{"formula": "SnGeB4O6F4", "sg": "Cm", "xc": "RPA@r2SCAN", "energy of mixing from SnB2O3F2 and GeB2O3F2 in the P31m structure [meV/atom]": 1.114}